Simulation summary

r2SCAN+rVV10 predicts that LaRuSb<sub>2</sub> (space group P4/nmm) has a D(E<sub>F</sub>) of 0.43 per eV per atom. r2SCAN+U predicts that Mn<sub>3</sub>O<sub>24</sub>P<sub>6</sub>Te<sub>2</sub>Ti (space group R3) has an electric field gradient (EFG) V<sub>zz</sub> at titanium nuclei of -0.33 ×10²¹ V/m², a η<sub>Q</sub>(Ti) of 0.00, a Ti quadrupolar coupling magnitude of 1.96 MHz and a highest NQR transition frequency for Ti of 0.420 MHz. r²SCAN gives Fe<sub>5</sub>Si<sub>6</sub>V<sub>5</sub> (space group Amm2) a magnetisation μ<sub>0M</sub> of 0.29 T and a spin polarization P at the Fermi energy of -3 %. Stillinger-Weber (force field) predicts that Hg<sub>3</sub>SSe<sub>5</sub>Zn<sub>3</sub> (space group P3m1) has an atomic volume of 24.8 Å³ per atom. PET-OMat-S (machine-learned potential) gives Co<sub>7</sub>Ge (space group Fm-3m) a ΔH<sub>f</sub> of 0.00 eV/atom. HSE gives interstitial Tb in BaTb2S4 (space group Pnma) (remark: further charges may be stable; 4f levels left out) an E(3+/2+) - E<sub>VBM</sub> of 2.05 eV and an E<sub>CBM</sub> - E(3+/2+) of 0.52 eV. r2SCAN+U+rVV10 predicts that triclinic MnH10C8O12 (space group P-1) has a Bader volume averaged over Mn sites of 10.0 Å³, a Bader volume averaged over H sites of 1.5 Å³, a Bader volume averaged over C sites of 7.3 Å³ and a Bader volume averaged over O sites of 16.5 Å³. r²SCAN gives P<sub>2</sub>PtSc<sub>6</sub>Se<sub>3</sub> (space group C2/m) an interband part of Im ε(ω) at a photon energy of 0.5 eV of 51, an interband part of Im ε(ω) at a photon energy of 0.75 eV of 30, an interband part of Im ε(ω) at a photon energy of 1 eV of 15, an interband part of Im ε(ω) at a photon energy of 1.25 eV of 10, an interband part of Im ε(ω) at a photon energy of 1.5 eV of 6.0 and an interband part of Im ε(ω) at a photon energy of 2 eV of 6.3. PET-OMAD-S (machine-learned potential) predicts that LaBiO2S (space group P3m1) has a min. optical phonon freq. at Γ (imag. as negative) of 74.61 cm⁻¹, an average lattice thermal conductivity at 300 K of 2.712 W m⁻¹ K⁻¹, a phonon thermal conductivity κ<sub>ph</sub> in the plane normal to c at 300 K of 3.027 W m⁻¹ K⁻¹, a c-axis lattice thermal conductivity at 300 K of 2.082 W m⁻¹ K⁻¹ and an isotopically pure lattice thermal conductivity κ<sub>pure</sub> at 300 K, averaged over x, y and z of 2.713 W m⁻¹ K⁻¹. RPBE predicts that the (011) monoclinic molybdenum(IV) oxide surface (slab: large) has a RPBE ΔE<sub>ads</sub>(*H) of -0.70 eV. r²SCAN predicts that IrMoP (space group Pnma) has an elastic stiffness C44 of 130 GPa, an elastic stiffness C55 of 119 GPa and an elastic stiffness C66 of 182 GPa. PET-OMat-S (machine-learned potential) predicts that Ta3RhPt2 (space group P4/mmm) (remark: without LO-TO splitting) has a highest phonon wavenumber at q = 0 (without LO–TO splitting) of 183 cm⁻¹. MACE-MPA-0 (machine-learned potential) gives C<sub>3</sub>SiTa<sub>3</sub>Zr (space group R3m) a C<sub>44</sub> of 71.91 GPa, a Voigt-Reuss-Hill Poisson ratio ν<sub>VRH</sub> of 0.317, a polycrystalline longitudinal elastic wave velocity v<sub>l</sub> of 5.638 km s⁻¹, a shear sound speed (polycrystalline) of 2.917 km s⁻¹ and a Θ<sub>D</sub> (elastic) of 412.2 K. r²SCAN predicts that BaHTe<sub>2</sub>Y (space group P4/mmm) has an atomic volume of 31.4 Å³ per atom. HSE predicts that a complex of Zr substituting for Y and Ca substituting for Y in cubic yttrium sesquioxide has a net spin magnetic moment m<sub>s</sub> at defect charge +1 of 1 Bohr magnetons, a net spin magnetic moment m<sub>s</sub> at defect charge 0 of 0 Bohr magnetons, a net spin magnetic moment m<sub>s</sub> at defect charge -1 of 1 Bohr magnetons and a net spin magnetic moment m<sub>s</sub> at defect charge -2 of 0 Bohr magnetons. Ziman's formula (on r2SCAN's electron-phonon coupling, with PBEsol's spin-orbit correction) gives GeHfRh (space group Pnma) a (1/ρ)(dρ/dT) of the phonon-limited resistivity at 300 K in r2SCAN with any SOC correction of 0.353 % per K. r²SCAN predicts that Ge<sub>2</sub>Sc<sub>5</sub> (space group Pmc2<sub>1</sub>) has a magnetic moment per atom of 0.00 μ_B/atom. r²SCAN predicts that LaSc<sub>3</sub>Se<sub>6</sub> (space group P2<sub>1</sub>/m) has an atomic volume of 24.3 Å³ per atom. r2SCAN+rVV10 gives the (001) GaIn<sub>3</sub>Nb<sub>4</sub>Pt<sub>4</sub> surface (space group Pmm2) a surface formation energy of 1.81 J m-2. r²SCAN gives InLa<sub>2</sub>Pd<sub>4</sub>Sn<sub>3</sub> (space group P-4m2) an interband part of Im ε(ω) at a photon energy of 0.5 eV of 61, an interband part of Im ε(ω) at a photon energy of 0.75 eV of 32, an interband part of Im ε(ω) at a photon energy of 1 eV of 20, an interband part of Im ε(ω) at a photon energy of 1.25 eV of 18, an interband part of Im ε(ω) at a photon energy of 1.5 eV of 14 and an interband part of Im ε(ω) at a photon energy of 2 eV of 13. r2SCAN shifted to the HSE06 gap gives K<sub>2</sub>O<sub>12</sub>TiW<sub>3</sub> (space group R-3m) a photon energy hν at the 1 per micron onset of direct absorption of 4.12 eV, a computed E<sub>onset</sub> − E<sub>g</sub> of 0.22 eV, a photon energy hν at the 10 per micron onset of direct absorption of 4.59 eV, an α<sub>dir</sub>(589 nm) of 0.00 per μm and an ideal solar cell efficiency for a 0.5 μm thick absorber with direct absorption only of 0.0 %. HSE predicts that Au<sub>2</sub>Sc<sub>3</sub>Sn<sub>2</sub>Zn<sub>2</sub> (space group Cm) has a near-Fermi-level density of states (DOS, window half-width ≈ 0.2 eV) of 0.414 states/eV per atom. r2SCAN+rVV10 predicts that an I2<sub>1</sub>3 Hg<sub>3</sub>S<sub>2</sub>Cl<sub>2</sub> (100)/P6<sub>3</sub>/mmc BN (0001) junction has a work of separation of 0.30 J m-2, a minimum interfacial distance of 3.29 Å and an interface dipole potential of 0.42 eV. r²SCAN gives ScRhCuAu (space group Pmmm) a D(E<sub>F</sub>) of 0.12 per eV per atom.